DFT results

| Compound | Space group | Method | Volume of the unit cell (Z = 16) [Å³] |
|---|---|---|---|
| Cu3Sn | Cmcm | DFT-r2SCAN | 897.9 |